According to LDA, Ba4NiP (P2/m, No. 10) has a volume of the unit cell of 237.1 Å³, a number of atoms in the cell of 6 and a volume per atom of 39.51 Å³.

According to r2SCAN+rVV10, C5H4O3N2 (Cmc21, No. 36) has a unit cell volume (Z = 4) of 505.1 Å³ and a volume per atom of 9.020 Å³.

According to r2SCAN+SOC, β-SnTe has a unit-cell volume of 257.7 Å³ and a number of atoms in the cell of 8.

At the PBEsol level, WP (F-43m) shows a unit-cell volume of 155.2 Å³, a number of formula units Z of 4 and a volume per atom of 19.40 Å³.

At the r2SCANh level, LiMgP7 (P213, No. 198) shows a conventional cell volume of 766.4 Å³, a number of formula units Z of 4 and a volume per atom of 21.29 Å³.

According to r2SCAN+U, Cs2LiFeF6 (Pnnm) has a unit-cell volume of 346.0 Å³, a number of atoms in the cell of 20 and a volume per atom of 17.30 Å³.

At the r2SCAN+U level, Mg2ScTaO6 (R3, No. 146) shows a unit cell volume (hexagonal axes) of 330.6 Å³ and a number of atoms in the cell of 30.

At the r2SCAN level, Ti9Si12Se2S (Imm2, No. 44) shows a conventional cell volume (Z = 4) of 1437 Å³.